{"formula": "orthorhombic RuAsP", "sg": "Pmn21", "xc": "r2SCAN", "vibrational free energy (50 K) [meV/atom]": 48, "vibrational free energy (100 K) [meV/atom]": 46, "vibrational free energy (200 K) [meV/atom]": 36, "vibrational free energy (298 K) [meV/atom]": 16, "vibrational free energy (600 K) [meV/atom]": -84, "vibrational free energy (1000 K) [meV/atom]": -274}
{"formula": "MgVO3", "sg": "Pnma", "xc": "r²SCAN+U", "vibrational free energy (50 K) [meV/atom]": 71, "vibrational free energy (100 K) [meV/atom]": 70, "vibrational free energy (200 K) [meV/atom]": 63, "vibrational free energy (298 K) [meV/atom]": 50, "vibrational free energy (600 K) [meV/atom]": -27, "vibrational free energy (1000 K) [meV/atom]": -183}
{"formula": "monoclinic CuNb2O6 (copper niobate)", "sg": "C2", "xc": "r2SCAN", "vibrational free energy (50 K) [meV/atom]": 67, "vibrational free energy (100 K) [meV/atom]": 65, "vibrational free energy (200 K) [meV/atom]": 57, "vibrational free energy (298 K) [meV/atom]": 42, "vibrational free energy (600 K) [meV/atom]": -43, "vibrational free energy (1000 K) [meV/atom]": -210}
{"formula": "orthorhombic SrMgGe", "sg": "Pnma", "xc": "r2SCAN", "vibrational free energy (50 K) [meV/atom]": 27, "vibrational free energy (100 K) [meV/atom]": 23, "vibrational free energy (200 K) [meV/atom]": 2, "vibrational free energy (298 K) [meV/atom]": -31, "vibrational free energy (600 K) [meV/atom]": -173, "vibrational free energy (1000 K) [meV/atom]": -422}
{"formula": "hexagonal WRh3", "sg": "P63/mmc", "xc": "r2SCAN", "vibrational free energy (50 K) [meV/atom]": 32, "vibrational free energy (100 K) [meV/atom]": 29, "vibrational free energy (200 K) [meV/atom]": 13, "vibrational free energy (298 K) [meV/atom]": -15, "vibrational free energy (600 K) [meV/atom]": -142, "vibrational free energy (1000 K) [meV/atom]": -370}
{"formula": "orthorhombic Ba2OBr2", "sg": "Ibam", "xc": "r²SCAN+rVV10", "vibrational free energy (50 K) [meV/atom]": 23, "vibrational free energy (100 K) [meV/atom]": 16, "vibrational free energy (200 K) [meV/atom]": -12, "vibrational free energy (298 K) [meV/atom]": -51, "vibrational free energy (600 K) [meV/atom]": -214, "vibrational free energy (1000 K) [meV/atom]": -491}
{"formula": "monoclinic BaMnP2O7", "sg": "P21/c", "xc": "r²SCAN+U", "vibrational free energy (50 K) [meV/atom]": 86, "vibrational free energy (100 K) [meV/atom]": 84, "vibrational free energy (200 K) [meV/atom]": 74, "vibrational free energy (298 K) [meV/atom]": 57, "vibrational free energy (600 K) [meV/atom]": -26, "vibrational free energy (1000 K) [meV/atom]": -189}
{"formula": "BaMnAsO6", "sg": "P312", "xc": "r²SCAN+U", "vibrational free energy (50 K) [meV/atom]": 67, "vibrational free energy (100 K) [meV/atom]": 66, "vibrational free energy (200 K) [meV/atom]": 56, "vibrational free energy (298 K) [meV/atom]": 39, "vibrational free energy (600 K) [meV/atom]": -49, "vibrational free energy (1000 K) [meV/atom]": -221}
{"formula": "hexagonal Ba3As2P", "sg": "P-62m", "xc": "r²SCAN+rVV10", "vibrational free energy (50 K) [meV/atom]": 21, "vibrational free energy (100 K) [meV/atom]": 14, "vibrational free energy (200 K) [meV/atom]": -13, "vibrational free energy (298 K) [meV/atom]": -51, "vibrational free energy (600 K) [meV/atom]": -214, "vibrational free energy (1000 K) [meV/atom]": -490}
{"formula": "tetragonal CaBe2N2", "sg": "I4/mcm", "xc": "r2SCAN", "vibrational free energy (50 K) [meV/atom]": 99, "vibrational free energy (100 K) [meV/atom]": 98, "vibrational free energy (200 K) [meV/atom]": 93, "vibrational free energy (298 K) [meV/atom]": 82, "vibrational free energy (600 K) [meV/atom]": 19, "vibrational free energy (1000 K) [meV/atom]": -115}
{"formula": "Ba3B2Se6", "sg": "C2/m", "xc": "r²SCAN+rVV10", "vibrational free energy (50 K) [meV/atom]": 35, "vibrational free energy (100 K) [meV/atom]": 28, "vibrational free energy (200 K) [meV/atom]": 2, "vibrational free energy (298 K) [meV/atom]": -34, "vibrational free energy (600 K) [meV/atom]": -185, "vibrational free energy (1000 K) [meV/atom]": -444}
{"formula": "AgZnF4", "sg": "P21/c", "xc": "r2SCAN", "vibrational free energy (50 K) [meV/atom]": 43, "vibrational free energy (100 K) [meV/atom]": 40, "vibrational free energy (200 K) [meV/atom]": 25, "vibrational free energy (298 K) [meV/atom]": 0.0, "vibrational free energy (600 K) [meV/atom]": -116, "vibrational free energy (1000 K) [meV/atom]": -328}